DFT results

compound; symmetry; case; method; remark; ω_max(Γ) [cm-1]
tetragonal Ag2 Cd1 Ge1 S4; I-4; +2.25% biaxial strain in (001), no Poisson relaxation; HSE06 hybrid DFT; without LO-TO splitting; 359